Computed values

According to SevenNet-l3i5 (machine-learned potential), GeSb₃ (R3̄m) has a cell volume (hexagonal axes, Z = 6) of 713.4 Å³ and a volume per atom of 29.73 Å³.
At the SevenNet-0 (machine-learned potential) level, lithium hexafluorotitanate (P3̄1m) shows a unit cell volume (Z = 1) of 96.11 Å³ and a volume per atom of 10.68 Å³.
At the MACE-MPA-0 (machine-learned potential) level, TaSi3C4 (P3m1) shows a unit cell volume of 92.19 Å³, a number of atoms in the cell of 8 and a volume per atom of 11.52 Å³.
At the DFT-PBE level, cerium disilicide (I4₁/amd) shows a cell volume V of 238.2 Å³ and a number of atoms in the cell of 12.
At the optPBE-vdW level, Mo2RuIr5Al4 (I4/mmm) shows a volume of the conventional unit cell of 341.1 Å³, a number of formula units Z of 2 and a volume per atom of 14.21 Å³.
At the r2SCAN+D3(BJ)-ATM level, InGaSeTe (P3m1) shows a cell volume of 120.7 Å³ and a number of atoms in the cell of 4.
According to hybrid DFT (HSE06), 2H-BaNiO3 (P63/mmc) has a unit-cell volume (10 atoms) of 131.8 Å³.
At the MS2 level, SrAs₂O₆ (P3̄1m) shows a cell volume V of 113.7 Å³ and a number of formula units Z of 1.
According to r2SCAN+rVV10, HfZrSnO₆ (P2₁/c) has a volume of the conventional unit cell of 419.8 Å³, a number of atoms in the cell of 36 and a volume per atom of 11.66 Å³.
According to DFT-PBEsol, Y₃AgO (P4/mbm) has a unit cell volume (Z = 2) of 205.6 Å³ and a volume per atom of 20.56 Å³.
According to PBE+D3, zinc-blende BeSe (F-43m) has a unit cell volume of 133.4 Å³ and a number of atoms in the cell of 8.
At the DFT-PBEsol level, Mg₂Pt₉Ni (P4/mmm) shows a cell volume V of 175.2 Å³ and a number of formula units Z of 1.